Compound & Space group & Theory & Unit-cell volume (Z = 4) [Å³] \\
\hline
Y3RuSi3 & Pnma & r²SCAN & 558.9 \\